* Bi₄O₄I₃Cl (#38): r2SCAN with spin–orbit coupling spin splitting ΔEVB 26 meV, valence-band spin-splitting constant 0.52 eV Å, conduction-band spin splitting Δc 14 meV, linear spin-splitting coefficient of the conduction band 0.43 eV Å
* lithium barium copper arsenide LiBa₂CuAs₂ (#187): r2SCAN with spin–orbit coupling spin splitting ΔEVB 0.00 meV, conduction-band spin splitting Δc 0.00 meV
* thallium chloride TlCl₂ (#88): r2SCAN with spin–orbit coupling spin splitting ΔEVB 0.00 meV, valence-band spin-splitting constant 0.00 eV Å, conduction-band spin splitting Δc 0.00 meV, linear spin-splitting coefficient of the conduction band 0.00 eV Å
* K3Sr2Cl7 (I4/mmm): r2SCAN with spin–orbit coupling spin splitting ΔEVB 0.00 meV, valence-band spin-splitting constant 0.00 eV Å, conduction-band spin splitting Δc 0.00 meV, linear spin-splitting coefficient of the conduction band 0.00 eV Å